{"formula": "ordered K₀.₅Li₀.₅S", "sg": "P6₃/mmc", "xc": "SevenNet-0 (machine-learned potential)", "unit cell volume (8 atoms) [Å³]": 192.7}
{"formula": "La₂PdAgGe₂", "sg": "P6̄m2", "xc": "SevenNet-l3i5 (machine-learned potential)", "unit cell volume [Å³]": 143.3, "number of formula units Z": 1}